Calculated properties

Q: What does r²SCAN give for the Ba-Ag-In-Bi compound BaAgInBi in Cmcm?
A: The crystal density is 7.51 g/cm³, the energy above the convex hull of competing phases is 97 meV per atom, the E_coh is 2.92 eV atom⁻¹ and the N(E_F) is 0.55 per eV per atom.

Q: What does r²SCAN+rVV10 give for SbPoCl in P6_3mc?
A: The crystal density is 6.38 g/cm³, the energy above the convex hull of competing phases is -9 meV per atom and the E_coh is 2.70 eV atom⁻¹.